Sc3AlO6 (R-3); DFT-r2SCAN; static dielectric constant: 13.2
La3Al2Ge3 (Cmcm); DFT-r2SCAN; mean Bader charge (La): 1.24 e; mean Bader charge (Al): 0.98 e; mean Bader charge (Ge): -1.89 e
Li5ReN4 (Pmmn, No. 59); DFT-r2SCAN; hole mass (along b): 1.5 m_e; hole mass (along a): 1.9 m_e; hole mass (along c): 5.6 m_e
CoHf/amorphous ZrO2; r2SCAN with HSE06 band edges (remark: a learned potential made the glass; doubtful); hole barrier: 4.08 eV